Calculated properties

formula & space group & theory & remark & result \\
\hline
monoclinic CaFeP$_4$O$_{12}$ & C2/c & r2SCAN+U & - & net moment 0.00 μB/formula unit \\
CsRb3Au4 & Pmm2 & DFT-r2SCAN & - & magnetic moment 0.00 μB per formula unit \\
La6BiO12 & R-3 & DFT-r2SCAN & - & total magnetic moment 1.00 μB per formula unit \\
monoclinic AuSbTe$_3$ & P2$_1$/m & r2SCAN+rVV10 & - & total spin moment per formula unit 0.00 μB \\
tetragonal Hg$_2$Cd$_2$ZnTe$_5$ & I$\bar{4}$m2 & DFT-HSE06 & - & magnetic moment 0.00 μB per formula unit \\
orthorhombic KTcO$_3$ & Cmmm & DFT-r2SCAN & the magnetic order is undecided & magnetic moment 0.00 μB per formula unit \\
cubic Rb$_2$LiDyBr$_6$ & Fm$\bar{3}$m & r2SCAN+rVV10 & 4f moments left out & total spin moment 0.00 μB/formula unit \\
Zr8Pb5C6 & P2/m & DFT-r2SCAN & - & net magnetic moment 0.00 μB/formula unit \\
trigonal KNa$_3$Be$_4$Sb$_4$ & P$\bar{3}$m1 & DFT-r2SCAN & - & magnetic moment 0.00 μB per formula unit \\
Sr2CoAlO5 & Ima2 & PBE+U & - & total magnetic moment 0.00 μB/formula unit \\
NdO & Fm-3m & DFT-r2SCAN & 4f moments left out & total spin moment 0.00 μB/formula unit \\
TlCr5Se8 & C2/m & vdW-DF3-opt2 & - & net moment 3.00 μB/formula unit \\
rhombohedral FeMnSSe & R3m & DFT-PBEsol & another spin order may be lower & net magnetic moment 4.98 μB/formula unit \\
cubic K$_2$MnBr$_6$ & Fm$\bar{3}$m & r2SCAN+U & - & total spin moment per formula unit 0.00 μB \\
tetragonal Cr$_2$FeGaN & P4/mmm & DFT (LDA) & other calculations of this phase find no net moment & magnetic moment 2.54 μB/formula unit \\
TaNi2TeSe & Pnma & r2SCAN+rVV10 & - & net moment 0.00 μB/formula unit \\
tetragonal K$_2$WCl$_6$ & I4/mmm & DFT-r2SCAN & - & total magnetic moment 0.00 μB/formula unit \\
tetragonal TaW$_2$Co$_{12}$ & I4/m & DFT-r2SCAN & another spin order may be lower & magnetic moment 16.07 μB per formula unit \\
monoclinic Pb$_3$Bi$_{24}$ThTe$_{12}$Se$_{12}$S$_4$ & Cm & r2SCAN+rVV10 & - & magnetic moment per formula unit 0.00 μB \\
monoclinic Cs$_3$KSnO$_4$ & P2$_1$/c & DFT-r2SCAN & - & total magnetic moment per formula unit 0.00 μB \\
hexagonal FeGa$_2$Al$_6$ & P$\bar{6}$2m & DFT-PBEsol & - & magnetic moment per formula unit 0.32 μB \\
monoclinic NiSiO$_3$ & C2/c & DFT-HSE06 & other calculations of this phase find no net moment & total spin moment per formula unit 2.0 μB \\
orthorhombic BaNbO$_2$N & Pmc2$_1$ & r2SCAN+rVV10 & - & net magnetic moment 0.00 μB per formula unit \\
orthorhombic Cs$_2$PtHg & Cmcm & DFT-r2SCAN & - & magnetic moment per formula unit 0.00 μB \\
tetragonal Co$_2$SiGe & P4/mmm & DFT-r2SCAN & another spin order may be lower & total magnetic moment 1.86 μB per formula unit \\
orthorhombic PtNi$_5$ & Cmmm & WC & - & total magnetic moment 3.59 μB per formula unit \\
cubic AgCo$_2$Se$_4$ & Fd$\bar{3}$m & r2SCAN+rVV10 & - & net magnetic moment 0.00 μB per formula unit \\
cubic AgMnCr$_4$Se$_8$ & F$\bar{4}$3m & DFT-r2SCAN & - & total magnetic moment 16.00 μB per formula unit \\
rhombohedral YAgO$_2$ & R$\bar{3}$m & DFT-HSE06 & - & net moment 0.00 μB/formula unit \\
cubic CoPd & Pm$\bar{3}$m & PW91 & other calculations of this phase find no net moment & total magnetic moment 2.24 μB/formula unit \\
HoNi4Sn & F-43m, No. 216 & DFT-r2SCAN & 4f moments left out & total spin moment 0.00 μB per formula unit \\
orthorhombic HfVTi$_2$O$_8$ & Pmm2 & DFT-PBE & another spin order may be lower & total spin moment 1.00 μB per formula unit \\